Computed values

AMSET without the carriers' screening of phonons (r2SCAN's bands fitted to HSE06's, with spin-orbit coupling) gives Cu2HgTiTe4 (P-42m) (temperature: 600, bands: hse06, carriers: holes, doping: 19) a Seebeck coefficient calculated with AMSET at 600 K and a hole concentration of 10¹⁹ cm⁻³ of 348 uV/K, an AMSET-calculated p-type power factor maximized over carrier concentration at 600 K of 12.5 μW/(cm K²), a doping-optimised p-type AMSET power factor along the most favourable axis at 600 K of 13.4 μW/(cm K²), a best-to-worst-axis S²σ ratio at 600 K from AMSET, at the hole concentration that maximises the best-axis S²σ of 1.1 and a maximum p-type thermoelectric figure of merit at 600 K (assumed κL) of 0.52.